First-principles data

Within DFT (r2SCAN), La₆RhO₁₂ (R3̄) is found to have a 5d orbital population per La atom (occupied states) of 1.1, a La 5d-band center vs. VBM (occupied states) of -1.85 eV, a 4f orbital population per La atom (occupied states) of 0.2, a La 4f-band center vs. VBM (occupied states) of -0.93 eV, a 4d orbital population per Rh atom (occupied states) of 6.5 and a Rh 4d-band center vs. VBM (occupied states) of -4.44 eV. Within r²SCAN+rVV10, C4H12AlN (P21/c) is found to have a 2p orbital population per N atom (occupied states) of 4.0, a N 2p-band center vs. VBM (occupied states) of -3.61 eV, a 1s orbital population per H atom (occupied states) of 0.8, a H 1s-band center vs. VBM (occupied states) of -3.63 eV, a 3p orbital population per Al atom (occupied states) of 1.3 and an Al 3p-band center vs. VBM (occupied states) of -1.46 eV.